Simulation summary

Crystal & Symmetry & Case & Functional & Result \\
\hline
hexagonal Hf(0001) on top of hexagonal MoP(0001), lattice match 4 & - & - & r²SCAN+rVV10 & interface separation energy 5.36 J m-2; shortest interatomic distance across the interface 2.57 angstrom; contact potential difference Φ(film) − Φ(substrate) -1.20 eV \\
PdAuIn$_2$(10$\bar{1}$1) slab & P$\bar{3}$m1 & top layer half a plane of Pd, then In & r2SCAN & workfunction 4.22 eV \\
SrCa$_{14}$La & P4/mmm & - & r2SCAN & second-order elastic constant C$_{11}$ 36.0 GPa; second-order elastic constant C$_{12}$ 2.0 GPa; second-order elastic constant C$_{13}$ 15.0 GPa; second-order elastic constant C$_{33}$ 22.9 GPa; second-order elastic constant C$_{44}$ 16.3 GPa; second-order elastic constant C$_{66}$ 2.9 GPa \\
P63/mmc WSe2(0001) on F-43m GaSb(111)A & - & - & r²SCAN+rVV10 with HSE06 band edges & valence band offset ΔE$_v$ (positive if lower in the substrate) -1.01 eV; conduction band offset ΔE$_c$ (positive if lower in the substrate) -0.21 eV \\